[PBEsol] Bi4HfNi4Zr2 [Fmm2, No. 42], neutral vacancy on the Ni sublattice (VNi), 33-atom cell, from the pure elements: formation energy = 1.14 eV
[r2SCAN] AsGa2Ni9 [P4/mmm, No. 123], neutral vacancy on the Ga sublattice (VGa), 48-atom cell, from the pure elements: formation energy = 3.04 eV
[r2SCAN] Ca4Al6O13 [I-43m], neutral Ca vacancy, Ca-rich: formation energy = 10.40 eV
[r2SCAN] BiSb4Sc5 [Immm, No. 71], neutral native Sc interstitial (Sc_i), 30-atom cell, from the pure elements: formation energy = 2.70 eV
[HSE06] Y2Pt9Ag [P4/mmm], neutral Pt vacancy (site 4 of 4), 24-atom cell, from the pure elements (remark: doubtful: it includes the strain energy of another functional's geometry): formation energy = 1.18 eV
[BEEF-vdW] RbK3Na2As2 [P3m1], neutral Rb vacancy, 32-atom cell, from the pure elements (remark: doubtful: it includes the strain energy of another functional's geometry): formation energy = 0.59 eV
[r2SCAN] TaW3 [P4/mmm, No. 123], neutral vacancy on the W sublattice (VW), site 2e at 0 0.5 0.5, W-rich: formation energy = 3.99 eV
[PBEsol] Zr3ZnIn2 [P4/mmm], neutral H interstitial, 24-atom cell, from the pure elements (remark: doubtful): formation energy = -0.01 eV
[rVV10] Al2B5N7 [Cm, No. 8], neutral vacancy on the Al sublattice (VAl), 70-atom cell, from the pure elements (remark: doubtful: the cell isn't fully relaxed): formation energy = 7.23 eV
[r2SCAN] NbPd2 [Immm, No. 71], neutral vacancy on the Pd sublattice (VPd), Pd-rich: formation energy = 2.30 eV
[PET-MAD-S 1.6 (machine-learned potential)] Ir5PtSc6 [Cmmm, No. 65], neutral vacancy on the Ir sublattice (VIr) (site 2 of 3), 36-atom cell, from the pure elements: formation energy = 2.15 eV
[LAK] AlPd6Ta [P4/mmm, No. 123], neutral interstitial O (O_i), 32-atom cell, from the pure elements (remark: doubtful: it includes the strain energy of another functional's geometry): formation energy = -0.07 eV
[PBEsol] AsTeU [P4/nmm, No. 129], neutral vacancy on the U sublattice (VU), 24-atom cell, from the pure elements: formation energy = 1.48 eV
[r2SCAN] GaSiO3 [P-31m], neutral O vacancy, O-rich: formation energy = 5.99 eV
[r2SCAN+D3(BJ)] MgCdO2 [Pmmn], neutral O vacancy (next to 4 Cd and 2 Mg), 32-atom cell, from the pure elements (remark: doubtful: it includes the strain energy of another functional's geometry): formation energy = 4.07 eV
[PBEsol] AlB2-type B2U, neutral interstitial C (C_i), 36-atom cell, U-rich: formation energy = 3.26 eV